Calculations on Rb₂NaOsO₆ [Fmm2, no. 42] with r2SCANh yield a unit cell volume (40 atoms) of 614.0 Å³ and a volume per atom of 15.35 Å³.